Calculated properties

Task: estimate the r²SCAN+U result for Sr3CoO5 (space group I4/mcm).
Answer: TN 29 K, mean-field estimate of the ordering temperature 41 K, paramagnetic Curie temperature θp 13 K, bandwidth of the spin-wave dispersion 6.7 meV and maximum magnon velocity v_max 1.2 km/s

Q: What does r²SCAN+U give for ZnCoGe2O6 (space group P-1)?
A: The TN is 13 K, the mean-field estimate of the ordering temperature is 24 K, the paramagnetic Curie temperature θp is 10 K, the bandwidth of the spin-wave dispersion is 7.1 meV, the maximum magnon velocity v_max is 0.96 km/s and the min. magnon speed is 0.58 km/s.

Task: estimate the r2SCAN result for Sr3CaRu2O9 (space group P2_1/c).
Answer: TN 157 K, mean-field estimate of the ordering temperature 301 K, paramagnetic Curie temperature θp -458 K, bandwidth of the spin-wave dispersion 50 meV and maximum magnon velocity v_max 26 km/s

Q: What does r2SCAN give for ZrVGe (space group P4/nmm) (remark: The state that began with all its spins parallel has lost its moments, and lies 12 meV per spin above this order in r2SCAN, which is far less than parallel spins do in the model. So its spins don't follow the model, and none of these values can be relied on)?
A: The TN is 372 K, the mean-field estimate of the ordering temperature is 669 K, the paramagnetic Curie temperature θp is -984 K and the bandwidth of the spin-wave dispersion is 550 meV.

Task: estimate the r²SCAN+rVV10 result for Gd2CdS4 (space group Fd-3m).
Answer: TN 0.52 K, mean-field estimate of the ordering temperature 4.2 K, paramagnetic Curie temperature θp -13 K and bandwidth of the spin-wave dispersion 0.59 meV

Task: estimate the r2SCAN result for RhGeO4 (space group Cmmm).
Answer: TN 75 K, mean-field estimate of the ordering temperature 223 K, paramagnetic Curie temperature θp 173 K, bandwidth of the spin-wave dispersion 292 meV and maximum magnon velocity v_max 20 km/s

Q: What does r²SCAN+U give for Ca3Mn2W2O12 (space group P1) (remark: Some of its fitted couplings may be false, so none of these values can be relied on)?
A: The TN is 22 K, the mean-field estimate of the ordering temperature is 35 K and the paramagnetic Curie temperature θp is -37 K.

Q: What does r²SCAN+U give for CuCo2(AsO4)2 (space group P-1)?
A: The TN is 35 K, the mean-field estimate of the ordering temperature is 57 K, the paramagnetic Curie temperature θp is -38 K, the bandwidth of the spin-wave dispersion is 39 meV, the maximum magnon velocity v_max is 2.6 km/s and the min. magnon speed is 1.2 km/s.

Q: What does r2SCAN give for TiFeAs (space group P4/nmm)?
A: The TN is 1340 K, the mean-field estimate of the ordering temperature is 2140 K, the paramagnetic Curie temperature θp is 1890 K and the bandwidth of the spin-wave dispersion is 955 meV.

Task: estimate the r²SCAN+U result for NiVF6 (space group P-1).
Answer: TN 19 K, mean-field estimate of the ordering temperature 41 K, paramagnetic Curie temperature θp -23 K, bandwidth of the spin-wave dispersion 23 meV, maximum magnon velocity v_max 5.5 km/s and min. magnon speed 0.37 km/s

Task: estimate the r2SCAN result for MgZr2TiN (space group P4/mmm).
Answer: TN 65 K, mean-field estimate of the ordering temperature 126 K, paramagnetic Curie temperature θp 89 K, bandwidth of the spin-wave dispersion 159 meV, maximum magnon velocity v_max 22 km/s and min. magnon speed 6.7 km/s

Task: estimate the r²SCAN+U+rVV10 result for Cs3NaV2Cl9 (space group C2/m).
Answer: TN 22 K, mean-field estimate of the ordering temperature 100 K, paramagnetic Curie temperature θp 65 K and bandwidth of the spin-wave dispersion 54 meV

Q: What does r²SCAN+U give for CeFe2GeO6 (space group C2/m)?
A: The TN is 28 K, the mean-field estimate of the ordering temperature is 46 K, the paramagnetic Curie temperature θp is -63 K, the bandwidth of the spin-wave dispersion is 6.4 meV, the maximum magnon velocity v_max is 2.8 km/s and the min. magnon speed is 1.5 km/s.

Measurements on La2CuO4 (I4/mmm) find a Néel temperature of 325 K (K2NiF4 type).
Q: What does r2SCAN give for T-La2CuO4 (space group I4/mmm)?
A: The TN is 256 K, the mean-field estimate of the ordering temperature is 475 K, the bandwidth of the spin-wave dispersion is 520 meV and the maximum magnon velocity v_max is 170 km/s.

Q: What does r2SCAN give for Sr2CoScO5 (space group P21)?
A: The TN is 130 K, the mean-field estimate of the ordering temperature is 404 K, the paramagnetic Curie temperature θp is -364 K, the bandwidth of the spin-wave dispersion is 57 meV, the maximum magnon velocity v_max is 28 km/s and the min. magnon speed is 5.0 km/s.

Task: estimate the r2SCAN result for Gd(SO4)F (space group Pnma).
Answer: TN 0.57 K, mean-field estimate of the ordering temperature 1.5 K, paramagnetic Curie temperature θp -1.5 K, bandwidth of the spin-wave dispersion 0.11 meV, maximum magnon velocity v_max 0.066 km/s and min. magnon speed 0.02 km/s

Task: estimate the r2SCAN result for Hf2Co3Ga (space group P6_3/mmc).
Answer: TN 374 K, mean-field estimate of the ordering temperature 808 K, paramagnetic Curie temperature θp 667 K, bandwidth of the spin-wave dispersion 661 meV and maximum magnon velocity v_max 28 km/s

Task: estimate the r²SCAN+U result for Li6FeBr8 (space group I4/mmm).
Answer: TN 1.4 K, mean-field estimate of the ordering temperature 3.5 K, paramagnetic Curie temperature θp -8.8 K, bandwidth of the spin-wave dispersion 0.80 meV, maximum magnon velocity v_max 0.66 km/s and min. magnon speed 0.02 km/s

Task: estimate the r²SCAN+U result for PbCoPaO5 (space group C2/c).
Answer: TN 24 K, mean-field estimate of the ordering temperature 36 K, paramagnetic Curie temperature θp -25 K, bandwidth of the spin-wave dispersion 5.2 meV, maximum magnon velocity v_max 2.3 km/s and min. magnon speed 1.4 km/s

Task: estimate the r²SCAN+U result for FeP3O11 (space group C2/c).
Answer: TN 27 K, mean-field estimate of the ordering temperature 37 K, paramagnetic Curie temperature θp -37 K, bandwidth of the spin-wave dispersion 3.8 meV, maximum magnon velocity v_max 2.5 km/s and min. magnon speed 1.6 km/s